P-4m2 AlInP2(112) [zincblende (110)] on I-42d ZnSiAs2(110), fit 3 | r2SCAN+rVV10 | separation work 1.87 J/m2 | d<sub>min</sub> across the interface 2.27 Å | interface dipole Δ -0.16 eV